Computed values

| Formula | Symmetry | Theory | Result |
|---|---|---|---|
| Pb2Ga | I4/mmm | GGA-PBEsol | unit cell volume 156.7 Å³; number of atoms in the cell 6 |
| BaLa2O4 | Fd-3m | r2SCAN meta-GGA | volume of the conventional unit cell 1155 Å³; number of formula units Z 8 |
| Ba2BeTe3 | Pnma | r2SCAN meta-GGA | unit cell volume (Z = 4) 841.2 Å³; volume per atom 35.05 Å³ |
| Sr3Cr2O8 | R-3m | GGA-PBE | volume of the unit cell (hexagonal axes, 39 atoms) 556.1 Å³; volume per atom 14.26 Å³ |
| Zr3AlTe | Cmcm | HSE06 hybrid DFT | volume of the conventional unit cell (Z = 4) 482.6 Å³ |
| beta-trigermanium tetranitride | - | BEEF-vdW | unit cell volume 179.1 Å³; number of atoms in the cell 14 |
| ZrO2 | P42/nmc | r2SCAN0 | cell volume V 66.42 Å³; number of atoms in the cell 6; volume per atom 11.07 Å³ |
| LuAu2ScS4 | Pmc21 | r2SCANh | cell volume V 347.8 Å³; number of formula units Z 2 |